Simulation summary

α-tin(II) selenide, p-type carriers by r²SCAN with spin–orbit coupling (remark: The undoped crystal's own electrons and holes change the coefficient by 10 μV/K or more up to 10¹⁸ per cm³ at 900 K, and the second set's often at heavier doping and lower temperature too. Those values hang on the gap, and on giving electrons and holes the same relaxation time. r2SCAN usually makes a gap too narrow. HSE06 gives these bands a gap of 1.01 eV) => S (900 K, doping 1e+18 cm⁻³) 348 uV/K, S (900 K, doping 1e+19 cm⁻³) 453 uV/K, S (900 K, doping 1e+20 cm⁻³) 266 uV/K, S (900 K, doping 1e+21 cm⁻³) 105 uV/K
BeZn3S2Se2 [R3m, rhombohedral] by DFT (PBEsol) (remark: without LO-TO splitting) => highest Γ-point phonon frequency 582 cm^-1
Ca2Rh [C2/m] by DFT (r2SCAN) => bare Drude plasma energy 3.36 eV, lowest principal unscreened plasma frequency 2.57 eV, lowest plasmon frequency 9.22 eV, −ε1/ε2 at 633 nm 0.18, percentage of solar radiation absorbed by an opaque slab 46 %, daylight transmission at 10 nm thickness 35 %
Cu3Sn4 [C2/m, monoclinic] by DFT (r2SCAN) => lowest optical-branch frequency at the BZ center (negative for an imaginary mode) 67.27 cm^-1
ScMoO4F [C2/m, monoclinic] by DFT (r2SCAN) => phonon free energy Fph(50 K) 68 meV atom⁻¹, phonon free energy Fph(100 K) 66 meV atom⁻¹, phonon free energy Fph(200 K) 54 meV atom⁻¹, phonon free energy Fph(298 K) 35 meV atom⁻¹, phonon free energy Fph(600 K) -59 meV atom⁻¹, phonon free energy Fph(1000 K) -239 meV atom⁻¹
CaN2F2 [C2/m, monoclinic] by r²SCAN+rVV10 => theoretical direct gap Eg^dir 6.77 eV
ordered In0.25Ga0.75N [P3m1, trigonal], N(In) defect by hybrid DFT (HSE06) => double donor level (2+/+) above Ev 0.39 eV, double donor level (2+/+) below Ec 1.47 eV, donor level (+/0) above Ev 1.36 eV, donor level (+/0) below Ec 0.50 eV
amorphous Fe73B20Ni7 by DFT (r2SCAN) (remark: a learned potential made the glass; this method failed its lab check) => lattice thermal conductivity κL at room temperature 0.94 W/m·K